Q: What does r2SCAN+rVV10 give for R-3c AlF3(10-11) on R-3m Ba3As2O8(0001)?
A: The ideal work of separation is 0.18 J m-2, the d_min (film–substrate) is 2.84 Å and the interfacial dipole is 0.14 eV.